Computed values

* inverse perovskite Sr3NSb: DFT-PBEsol volume of the conventional unit cell (Z = 1) 135.1 Å³, volume per atom 27.02 Å³
* beta-GeS2 (P21/c): revPBE (remark: it relaxed far from the starting structure) conventional cell volume 1966 Å³, number of atoms in the cell 48
* Ir: PET-MAD-S 1.6 (machine-learned potential) cell volume 57.18 Å³, number of atoms in the cell 4, volume per atom 14.29 Å³
* HfSiO4 (P-3m1): DFT-PBEsol volume of the conventional unit cell 271.9 Å³, number of atoms in the cell 12, volume per atom 22.66 Å³
* trigonal AgInSe2 (P3m1): MACE-MPA-0 (machine-learned potential) unit cell volume 117.1 Å³, number of atoms in the cell 4, volume per atom 29.29 Å³
* InBN2 (R32): rev-vdW-DF2 volume of the conventional unit cell (hexagonal axes) 463.1 Å³, number of atoms in the cell 36
* cubic LuNiPb (F-43m): DFT-r2SCAN unit cell volume (Z = 4) 258.6 Å³, volume per atom 21.55 Å³
* half-Heusler HfCoSb: DFT-r2SCAN cell volume V (Z = 4) 219.1 Å³, volume per atom 18.26 Å³
* trigonal CaLaAl2Si2 (P-3m1): PET-OMAD-S (machine-learned potential) conventional cell volume 131.6 Å³, number of formula units Z 1
* Pt2Cu4Al (Cm): MACE-MPA-0 (machine-learned potential) unit cell volume 191.1 Å³, number of atoms in the cell 14
* HgBe2Te3 (Pmn21): r2SCAN+rVV10 unit cell volume 311.5 Å³, number of atoms in the cell 12, volume per atom 25.96 Å³
* orthorhombic W2N (Pnnm): r2SCAN+SOC volume of the unit cell (6 atoms) 73.39 Å³, volume per atom 12.23 Å³
* monoclinic Y6Ge2TeSe3 (C2): DFT-r2SCAN cell volume 612.6 Å³, number of formula units Z 2
* tetragonal Ge5Sn (I-4m2): GFN1-xTB (tight binding) cell volume V (Z = 2) 306.1 Å³
* trigonal MgO (P3m1): DFT-r2SCAN volume of the conventional unit cell (10 atoms) 118.7 Å³
* orthorhombic ZrMnNi2 (Pmmm): DFT-PBEsol (remark: not the ground state) unit cell volume (4 atoms) 52.75 Å³